Q: What does r2SCAN+U give for ZnCrF5 (space group C2/c)?
A: The me*[001] is 0.75 mₑ, the effective electron mass along a* is 4.5 mₑ and the effective mass of electrons along the crystallographic b axis is 15 mₑ.

Task: estimate the HSE06 result for LiIrTe2 (space group P-3m1) (+4.5% shear strain between [11-20] and [1-100]).
Answer: computed bandgap 0.39 eV

Q: What does r2SCAN give for Nb6VRu (space group I4/mmm)?
A: The ΔHf is -0.13 eV/atom.

Task: estimate the r2SCAN result for LaCrMnC2 (space group I-4m2).
Answer: width of the energy range where the principal components of Re ε differ in sign 0.00 eV and average imaginary part of the interband relative permittivity (800–2500 nm) 33

Q: What does HSE06 give for BaMnGa2Ge (space group P4/mmm) (+2.4% biaxial strain in the (100) plane, other dimensions held) (remark: without LO-TO splitting)?
A: The highest-frequency Γ mode without LO–TO splitting is 317 1/cm.

Task: estimate the HSE06 result for NdCrSe3 (space group Pnma) (remark: 4f levels left out).
Answer: computed direct band gap 0.63 eV and computed electronic band gap Eg with SOC included 0.57 eV

Task: estimate the HSE06 + spin-orbit coupling result for electrons in defect chalcopyrite ZnGa2S4 (space group I-4).
Answer: thermopower at 600 K for a doping level of 1e+18 cm⁻³ -405 μV/K, thermopower at 600 K for a doping level of 1e+19 cm⁻³ -215 μV/K and thermopower at 600 K for a doping level of 1e+20 cm⁻³ -76 μV/K

Task: estimate the r2SCAN result for a (110) slab of ZrTi2N (space group Cmmm) (outermost layer a half-occupied layer of Zr, subsurface Ti).
Answer: Zr surface-atom displacement along the outward normal, referenced to the slab center -0.25 Å

Q: What does r2SCAN+rVV10 shifted to the HSE06 gap give for CsK2BiCl6 (space group C2/c)?
A: The direct absorption edge (α = 1 μm⁻¹) is 4.83 eV, the computed offset of the absorption onset above the band gap is 0.03 eV, the direct absorption edge (α = 10 μm⁻¹) is 5.00 eV, the absorption coefficient at 589 nm from direct transitions is 0.00 per μm and the photovoltaic efficiency limit of a 0.5 μm film from direct optical transitions is 0.0 %.

Task: estimate the r2SCAN + spin-orbit coupling result for strontium pentafluoroaluminate (SrAlF5) (space group P2_12_12_1).
Answer: magnitude of the valence-band spin splitting 0.00 meV and spin-orbit-induced spin splitting in the conduction band 0.00 meV

Task: estimate the r2SCAN result for CeTh3S8 (space group I4/mmm).
Answer: S 3p electron count per atom (filled states) 4.5 and occupied S 3p band center relative to the valence band maximum -1.85 eV

Task: estimate the r2SCAN+rVV10 result for C6H6CoNO3P (space group P-1).
Answer: in-plane me* 1.7 mₑ, electron density-of-states effective mass 4.1 mₑ, effective density of states for electrons at T = 300 K 2.1e+20 per cm³, separation between the lowest conduction band and the next one of the same spin 0.31 eV, hole effective mass mp* 15 mₑ and in-plane hole mass 10 mₑ

Q: What does r2SCAN+rVV10 give for Pm-3m FeCo(110) on R-3m RbLuS2(0001), fit 2?
A: The shortest interatomic distance across the interface is 3.47 Å and the interfacial dipole energy is 3.45 eV.

Q: What does r2SCAN give for Lu2Pd2In (space group P4/mbm)?
A: The B0 is 101 GPa.

Task: estimate the r2SCAN result for MgNiPd3Ag4 (space group Imm2).
Answer: volume per atom 15.6 Å³ per atom

Task: estimate the r2SCAN shifted to the HSE06 gap result for BaPr2ZnS5 (space group I4/mcm) (remark: 4f levels left out).
Answer: computed offset of the absorption onset above the band gap 1.02 eV, direct absorption edge (α = 10 μm⁻¹) 3.45 eV, absorption coefficient at 589 nm from direct transitions 0.00 per μm and photovoltaic efficiency limit of a 0.5 μm film from direct optical transitions 5.0 %